Simulation summary

compound	space group	theory	cell volume [Å³]	number of formula units Z	volume per atom [Å³]
Ni2ZrGe2	I4/mmm	r²SCAN	146.5	2	14.65